| Formula | Space group | Functional | Result |
|---|---|---|---|
| double perovskite Ca2LuTaO6 | - | r2SCAN | O 2p electron count per atom (filled states) 5.1; centre of gravity of the occupied O 2p states with respect to the top of the valence band -1.89 eV |
| Ag2 Sn2 Sr1 | No. 139 | r2SCAN | Ag 4d electron count per atom (filled states) 9.8; mean energy of the filled silver 4d states measured from the Fermi level -5.00 eV; Sn 5s electron count per atom (filled states) 1.6; mean energy of the filled tin 5s states measured from the Fermi level -7.46 eV; Sn 5p electron count per atom (filled states) 3.4; mean energy of the filled tin 5p states measured from the Fermi level -2.41 eV |
| Zn3In2O6 | P1 | r2SCAN | O 2p electron count per atom (filled states) 5.1; centre of gravity of the occupied O 2p states with respect to the top of the valence band -2.63 eV |
| Co2ZrGe4O12 | P4/nbm | r2SCAN+U | Ge 4p electron count per atom (filled states) 0.9; centre of gravity of the occupied Ge 4p states with respect to the top of the valence band -5.15 eV; O 2p electron count per atom (filled states) 5.0; centre of gravity of the occupied O 2p states with respect to the top of the valence band -3.43 eV |
| perovskite rubidium copper trifluoride | No. 140 | r2SCAN+U | Rb 4p electron count per atom (filled states) 6.0; centre of gravity of the occupied Rb 4p states with respect to the top of the valence band -7.57 eV; Cu 3d electron count per atom (filled states) 9.1; centre of gravity of the occupied Cu 3d states with respect to the top of the valence band -2.69 eV; F 2p electron count per atom (filled states) 5.8; centre of gravity of the occupied F 2p states with respect to the top of the valence band -2.39 eV |
| Fe1 Pt9 Rh2 | No. 123 | r2SCAN | Fe 3d electron count per atom (filled states) 6.4; mean energy of the filled iron 3d states measured from the Fermi level -4.17 eV; Rh 4d electron count per atom (filled states) 8.2; mean energy of the filled rhodium 4d states measured from the Fermi level -2.58 eV; Pt 5d electron count per atom (filled states) 8.9; mean energy of the filled platinum 5d states measured from the Fermi level -3.66 eV |
| Br7 In3 Pa1 | No. 8 | r2SCAN+rVV10 | Br 4p electron count per atom (filled states) 5.3; centre of gravity of the occupied Br 4p states with respect to the top of the valence band -3.37 eV |
| Ce2NiN2 | I4/mmm | r2SCAN | N 2p electron count per atom (filled states) 3.9; mean energy of the filled nitrogen 2p states measured from the Fermi level -3.68 eV |
| Ca1 Mg2 Rh1 | No. 62 | r2SCAN | Rh 4d electron count per atom (filled states) 9.1; mean energy of the filled rhodium 4d states measured from the Fermi level -2.00 eV |
| Al1 O8 Tl1 W2 | No. 164 | r2SCAN | Tl 6s electron count per atom (filled states) 1.9; centre of gravity of the occupied Tl 6s states with respect to the top of the valence band -1.62 eV; Tl 6p electron count per atom (filled states) 0.4; centre of gravity of the occupied Tl 6p states with respect to the top of the valence band -2.42 eV; Al 3p electron count per atom (filled states) 0.6; centre of gravity of the occupied Al 3p states with respect to the top of the valence band -4.54 eV |
| N1 Zn1 Zr2 | No. 166 | r2SCAN | Zr 4d electron count per atom (filled states) 2.9; mean energy of the filled zirconium 4d states measured from the Fermi level -2.57 eV; Zn 3d electron count per atom (filled states) 9.9; mean energy of the filled zinc 3d states measured from the Fermi level -7.04 eV; N 2p electron count per atom (filled states) 4.1; mean energy of the filled nitrogen 2p states measured from the Fermi level -5.23 eV |
| C14H18Cl3NO2S | P21 | r2SCAN+rVV10 | C 2p electron count per atom (filled states) 2.8; centre of gravity of the occupied C 2p states with respect to the top of the valence band -4.61 eV; H 1s electron count per atom (filled states) 0.7; centre of gravity of the occupied H 1s states with respect to the top of the valence band -4.85 eV; O 2p electron count per atom (filled states) 4.5; centre of gravity of the occupied O 2p states with respect to the top of the valence band -3.38 eV |
| Al1 Ba2 F11 Mn2 | No. 145 | r2SCAN+U | F 2p electron count per atom (filled states) 5.8; centre of gravity of the occupied F 2p states with respect to the top of the valence band -4.53 eV |
| EuNi12B6 | R-3m | r2SCAN | Eu 5d electron count per atom (filled states) 1.8; mean energy of the filled europium 5d states measured from the Fermi level -3.77 eV; Eu 4f electron count per atom (filled states) 6.8; mean energy of the filled europium 4f states measured from the Fermi level -0.29 eV; Ni 3d electron count per atom (filled states) 8.8; mean energy of the filled nickel 3d states measured from the Fermi level -2.46 eV |
| Ga9 Hf2 Y1 | No. 123 | r2SCAN | Y 4d electron count per atom (filled states) 2.5; mean energy of the filled yttrium 4d states measured from the Fermi level -2.96 eV; Hf 5d electron count per atom (filled states) 3.3; mean energy of the filled hafnium 5d states measured from the Fermi level -3.08 eV; Ga 4s electron count per atom (filled states) 1.1; mean energy of the filled gallium 4s states measured from the Fermi level -6.60 eV |
| C14H13ClN2PdS | P-1 | r2SCAN+rVV10 | C 2p electron count per atom (filled states) 2.9; centre of gravity of the occupied C 2p states with respect to the top of the valence band -4.88 eV; S 3p electron count per atom (filled states) 3.8; centre of gravity of the occupied S 3p states with respect to the top of the valence band -3.64 eV; Cl 3p electron count per atom (filled states) 5.6; centre of gravity of the occupied Cl 3p states with respect to the top of the valence band -1.83 eV |
| Ra2Fe(HP2O7)(P2O7) | P1 | r2SCAN+U | O 2p electron count per atom (filled states) 5.1; centre of gravity of the occupied O 2p states with respect to the top of the valence band -2.83 eV |
| CeScSi | I4/mmm | r2SCAN | Si 3p electron count per atom (filled states) 3.2; mean energy of the filled silicon 3p states measured from the Fermi level -1.92 eV |
| ordered Cs0.5Rb0.5BH4 | No. 166 | r2SCAN | Cs 5p electron count per atom (filled states) 6.0; centre of gravity of the occupied Cs 5p states with respect to the top of the valence band -5.50 eV; Rb 4p electron count per atom (filled states) 6.0; centre of gravity of the occupied Rb 4p states with respect to the top of the valence band -8.10 eV; B 2p electron count per atom (filled states) 2.9; centre of gravity of the occupied B 2p states with respect to the top of the valence band -0.37 eV |
| K4(H3PO4)(HSO4)2(SO4) | P1 | r2SCAN | S 3p electron count per atom (filled states) 1.3; centre of gravity of the occupied S 3p states with respect to the top of the valence band -5.80 eV; O 2p electron count per atom (filled states) 4.9; centre of gravity of the occupied O 2p states with respect to the top of the valence band -2.87 eV |
| Pd3 Rb2 S6 Ta1 | No. 69 | r2SCAN | Rb 4p electron count per atom (filled states) 6.0; mean energy of the filled rubidium 4p states measured from the Fermi level -12.32 eV; Pd 4d electron count per atom (filled states) 8.9; mean energy of the filled palladium 4d states measured from the Fermi level -3.93 eV; Ta 5d electron count per atom (filled states) 3.7; S 3p electron count per atom (filled states) 4.6 |
| Sc6C2NS2 | C2/m | r2SCAN | Sc 3d electron count per atom (filled states) 1.7; mean energy of the filled scandium 3d states measured from the Fermi level -2.81 eV; C 2p electron count per atom (filled states) 3.5; mean energy of the filled carbon 2p states measured from the Fermi level -2.38 eV; N 2p electron count per atom (filled states) 4.3; mean energy of the filled nitrogen 2p states measured from the Fermi level -3.87 eV |
| As1 Pd1 Ti1 | No. 189 | r2SCAN | Ti 3d electron count per atom (filled states) 2.9; mean energy of the filled titanium 3d states measured from the Fermi level -2.06 eV; Pd 4d electron count per atom (filled states) 9.1; mean energy of the filled palladium 4d states measured from the Fermi level -4.11 eV; As 4s electron count per atom (filled states) 1.6; mean energy of the filled arsenic 4s states measured from the Fermi level -12.66 eV |
| C12H11NO3S2 | No. 4 | r2SCAN+rVV10 | C 2p electron count per atom (filled states) 2.7; centre of gravity of the occupied C 2p states with respect to the top of the valence band -5.19 eV; H 1s electron count per atom (filled states) 0.7; centre of gravity of the occupied H 1s states with respect to the top of the valence band -5.70 eV; O 2p electron count per atom (filled states) 4.2; centre of gravity of the occupied O 2p states with respect to the top of the valence band -5.43 eV |
| Cl6 Mg1 Na1 Pd1 | No. 15 | r2SCAN | Pd 4d electron count per atom (filled states) 8.4; centre of gravity of the occupied Pd 4d states with respect to the top of the valence band -3.45 eV; Cl 3p electron count per atom (filled states) 5.5; centre of gravity of the occupied Cl 3p states with respect to the top of the valence band -2.75 eV |
| C3 N1 Sc8 Se3 | No. 166 | r2SCAN | Sc 3d electron count per atom (filled states) 1.7; mean energy of the filled scandium 3d states measured from the Fermi level -2.79 eV; C 2p electron count per atom (filled states) 3.5; mean energy of the filled carbon 2p states measured from the Fermi level -2.37 eV; N 2p electron count per atom (filled states) 4.3; mean energy of the filled nitrogen 2p states measured from the Fermi level -3.80 eV |
| rubidium trimolybdate (Rb2Mo3O10) | No. 15 | r2SCAN | Rb 4p electron count per atom (filled states) 6.0; centre of gravity of the occupied Rb 4p states with respect to the top of the valence band -7.89 eV; Mo 4d electron count per atom (filled states) 3.4; centre of gravity of the occupied Mo 4d states with respect to the top of the valence band -3.53 eV; O 2p electron count per atom (filled states) 4.7; centre of gravity of the occupied O 2p states with respect to the top of the valence band -1.86 eV |
| Ag1 La4 O1 Sn1 | No. 63 | r2SCAN | La 5d electron count per atom (filled states) 2.0; mean energy of the filled lanthanum 5d states measured from the Fermi level -1.73 eV; La 4f electron count per atom (filled states) 0.1; mean energy of the filled lanthanum 4f states measured from the Fermi level -2.20 eV; Ag 4d electron count per atom (filled states) 9.7; mean energy of the filled silver 4d states measured from the Fermi level -4.98 eV |
| C16H21BrO | No. 4 | r2SCAN+rVV10 | C 2p electron count per atom (filled states) 2.9; centre of gravity of the occupied C 2p states with respect to the top of the valence band -4.99 eV; H 1s electron count per atom (filled states) 0.7; centre of gravity of the occupied H 1s states with respect to the top of the valence band -5.51 eV; O 2p electron count per atom (filled states) 4.1; centre of gravity of the occupied O 2p states with respect to the top of the valence band -4.87 eV |
| Al1 Ca2 F7 | No. 62 | r2SCAN | Al 3p electron count per atom (filled states) 0.5; centre of gravity of the occupied Al 3p states with respect to the top of the valence band -2.94 eV; F 2p electron count per atom (filled states) 5.8; centre of gravity of the occupied F 2p states with respect to the top of the valence band -1.50 eV |
| C7H3BrFNO3 | No. 4 | r2SCAN+rVV10 | C 2p electron count per atom (filled states) 2.5; centre of gravity of the occupied C 2p states with respect to the top of the valence band -5.13 eV; H 1s electron count per atom (filled states) 0.7; centre of gravity of the occupied H 1s states with respect to the top of the valence band -6.01 eV; O 2p electron count per atom (filled states) 4.4; centre of gravity of the occupied O 2p states with respect to the top of the valence band -3.33 eV |
| Sr2IrSn6 | Amm2 | r2SCAN | Ir 5d electron count per atom (filled states) 8.3; mean energy of the filled iridium 5d states measured from the Fermi level -2.44 eV; Sn 5s electron count per atom (filled states) 1.5; mean energy of the filled tin 5s states measured from the Fermi level -7.20 eV; Sn 5p electron count per atom (filled states) 2.8; mean energy of the filled tin 5p states measured from the Fermi level -2.50 eV |